DFT results

La5CuAg4 (P4/mmm) was studied in r2SCAN, where its reflectivity at 450 nm equals 47 %, its reflectivity at 550 nm equals 51 %, its reflectivity at 633 nm equals 51 % and its reflectivity at 650 nm equals 53 %.

Within r2SCAN, Ca2Ni4ZnSn3 (P-4m2) is found to have a reflectivity at 450 nm of 46 %, a reflectivity at 550 nm of 56 %, a reflectivity at 633 nm of 59 % and a reflectivity at 650 nm of 60 %.

Ca3Ga2 (C2/c) was studied in r2SCAN, where its reflectivity at 450 nm equals 54 %, its reflectivity at 550 nm equals 58 %, its reflectivity at 633 nm equals 61 % and its reflectivity at 650 nm equals 62 %.

Within r2SCAN, La2IrPdZn (P4/nmm) is found to have a reflectivity at 450 nm of 51 %, a reflectivity at 550 nm of 51 %, a reflectivity at 633 nm of 59 % and a reflectivity at 650 nm of 59 %.

CaPt2Ge (Cmcm) was studied in r2SCAN, where its reflectivity at 450 nm equals 52 %, its reflectivity at 550 nm equals 51 %, its reflectivity at 633 nm equals 53 % and its reflectivity at 650 nm equals 54 %.

Within r2SCAN, Zr6GaSb2 (P-62m) is found to have a reflectivity at 450 nm of 43 %, a reflectivity at 550 nm of 48 %, a reflectivity at 633 nm of 60 % and a reflectivity at 650 nm of 59 %.

Mg2SbN (R-3m) was studied in r2SCAN, where its reflectivity at 450 nm equals 45 %, its reflectivity at 550 nm equals 53 %, its reflectivity at 633 nm equals 47 % and its reflectivity at 650 nm equals 44 %.

Within r2SCAN, ThGe2 (Cmmm) is found to have a reflectivity at 450 nm of 51 %, a reflectivity at 550 nm of 51 %, a reflectivity at 633 nm of 50 % and a reflectivity at 650 nm of 51 %.

Sr2Ag3AuGa4 (P-4m2) was studied in r2SCAN, where its reflectivity at 450 nm equals 65 %, its reflectivity at 550 nm equals 73 %, its reflectivity at 633 nm equals 75 % and its reflectivity at 650 nm equals 75 %.

Ca3Au7Si2 (P2/m) was studied in r2SCAN, where its reflectivity at 450 nm equals 52 %, its reflectivity at 550 nm equals 56 %, its reflectivity at 633 nm equals 58 % and its reflectivity at 650 nm equals 58 %.

Within r2SCAN, InMo6Se8 Chevrel phase is found to have a reflectivity at 450 nm of 41 %, a reflectivity at 550 nm of 41 %, a reflectivity at 633 nm of 42 % and a reflectivity at 650 nm of 42 %.

ErPtBi (F-43m) was studied in r2SCAN, where its reflectivity at 450 nm equals 53 %, its reflectivity at 550 nm equals 48 %, its reflectivity at 633 nm equals 48 % and its reflectivity at 650 nm equals 48 %.

Within r2SCAN, TiW2Mn (F-43m) is found to have a reflectivity at 450 nm of 54 %, a reflectivity at 550 nm of 61 %, a reflectivity at 633 nm of 64 % and a reflectivity at 650 nm of 64 %.

Within r2SCAN+rVV10, Ca3Bi4 (Cmcm) is found to have a reflectivity at 450 nm of 50 %, a reflectivity at 550 nm of 53 %, a reflectivity at 633 nm of 49 % and a reflectivity at 650 nm of 49 %.

A15 Ti3Ir (Pm-3n) was studied in r2SCAN, where its reflectivity at 450 nm equals 54 %, its reflectivity at 550 nm equals 64 %, its reflectivity at 633 nm equals 65 % and its reflectivity at 650 nm equals 65 %.

CaMgAgZn2 (Imm2) was studied in r2SCAN, where its reflectivity at 450 nm equals 68 %, its reflectivity at 550 nm equals 80 %, its reflectivity at 633 nm equals 87 % and its reflectivity at 650 nm equals 87 %.